DFT results

Q: What does DFT-r2SCAN give for Ir18Ni64P18 glass (remark: a learned potential made the glass)?
A: The electrical resistivity at 300 K from the Kubo-Greenwood formula is 121 μΩ-cm.

Q: What does DFT-r2SCAN give for amorphous Mo59Ta29Ni12 (remark: a learned potential made the glass; some cells are partly ordered)?
A: The electrical resistivity at 300 K from the Kubo-Greenwood formula is 119 μΩ-cm.